Compound; Space group; Method; Remark; Result
rhombohedral Cd2FN; R-3m; PET-OMat-S (machine-learned potential); -; cell volume (hexagonal axes, Z = 3) 183.1 Å³
cubic AgBC4N4; P-43m; DFT (r2SCAN); -; "cell volume 188.7 Å³; number of atoms in the cell 10"
HgF2; P42/mnm; PBE+D3(BJ); -; cell volume (Z = 2) 105.0 Å³
orthorhombic Bi3Cu; Pnma; r2SCAN+rVV10; -; "cell volume 446.1 Å³; number of atoms in the cell 16; volume per atom 27.88 Å³"
orthorhombic GeNi2SiTi2; Pmn2_1; MACE-MPA-0 (machine-learned potential); -; "cell volume 164.4 Å³; number of formula units Z 2"
tetragonal MgY2; P4/mmm; DFT (r2SCAN); -; "cell volume 178.6 Å³; number of formula units Z 2"
cubic AlMgNi2; Fm-3m; CHGNet 0.3.0 (machine-learned potential); -; "cell volume 204.3 Å³; number of atoms in the cell 16"
tetragonal Al2AuCo2FeTi2; P-4m2; DFT-PBEsol; not the ground state; cell volume (8 atoms) 104.1 Å³
rhombohedral Hg6SSeTe6Zn2; R3m; MACE-MPA-0 (machine-learned potential); -; "cell volume (hexagonal axes) 1586 Å³; number of atoms in the cell 48"
Nb6CP5; P2/m; PET-OMat-S (machine-learned potential); -; cell volume (Z = 1) 189.2 Å³
δ-NTa; Fm-3m; DFT-PBEsol; -; "cell volume (Z = 4) 84.02 Å³; volume per atom 10.50 Å³"
rhombohedral CrKSe2; R-3m; WC; -; "cell volume (hexagonal axes) 272.8 Å³; number of atoms in the cell 12"
Cs2LiInCl6; Fm-3m; PET-OMat-S+D3(BJ) (machine-learned potential); -; "cell volume 1095 Å³; number of atoms in the cell 40"
triclinic Cl6I3P; P1; r2SCAN+D4; -; "cell volume 348.0 Å³; number of formula units Z 1"
Zn2AuGaTe4; I-42m; r2SCAN+rVV10; -; cell volume (16 atoms) 460.3 Å³
Mn2ZnAl; P4/mmm; DFT-PBEsol; -; "cell volume 51.07 Å³; number of atoms in the cell 4; volume per atom 12.77 Å³"
orthorhombic Ag4BaGa2; Cmmm; DFT (r2SCAN); -; cell volume (14 atoms) 304.2 Å³
cubic AgNbO3; -; hybrid DFT (HSE06); -; "cell volume 61.65 Å³; number of atoms in the cell 5; volume per atom 12.33 Å³"
rhombohedral C7HfNb3Ta3; R3m; DFT-PBEsol; -; "cell volume (hexagonal axes) 468.0 Å³; number of atoms in the cell 42; volume per atom 11.14 Å³"
tetragonal Al4Fe3Mn; P4/mmm; DFT (r2SCAN); -; "cell volume (8 atoms) 104.3 Å³; volume per atom 13.04 Å³"
Sc2CO; R-3m; DFT (r2SCAN); -; "cell volume (hexagonal axes) 144.0 Å³; number of formula units Z 3; volume per atom 12.00 Å³"
HfVSe3Te; P3m1; vdW-DF2; -; cell volume (6 atoms) 165.9 Å³
orthorhombic Cr3Ir13; Amm2; DFT (r2SCAN); -; cell volume (32 atoms) 446.5 Å³
rock-salt AgBr; Fm-3m; DFT-PBEsol; -; "cell volume (Z = 4) 182.6 Å³; volume per atom 22.83 Å³"